First-principles data

Compound; Space group; Theory; Remark; Result
ZnSiAsBi; R3m; DFT (PBEsol); -; "cell volume (hexagonal axes) 307.4 Å³; number of formula units Z 3; volume per atom 25.62 Å³"
diplatinum silicide (Pt2Si); I4/mmm; PET-OMAD-S (machine-learned potential); doubtful; "unit cell volume (6 atoms) 91.41 Å³; volume per atom 15.24 Å³"
SmBiMoO5; C2/m; r²SCAN+rVV10; -; "unit-cell volume 452.5 Å³; number of atoms in the cell 32; volume per atom 14.14 Å³"
HfZrTi2N4; P2/m; DFT (r2SCAN); -; "cell volume 85.60 Å³; number of formula units Z 1; volume per atom 10.70 Å³"
ZrMoN2; P-6m2; DFT-LDA; -; "cell volume 42.13 Å³; number of formula units Z 1; volume per atom 10.53 Å³"
CrRh2; Immm; hybrid DFT (HSE06); "not the ground state; doubtful"; "unit cell volume 76.85 Å³; number of formula units Z 2; volume per atom 12.81 Å³"
Zn2WMo2O8; Cmc2_1; hybrid DFT (HSE06); -; "unit cell volume 572.5 Å³; number of atoms in the cell 52"
TiSn2O6; P4_2/mnm; DFT (r2SCAN); -; "conventional cell volume 207.5 Å³; number of formula units Z 2"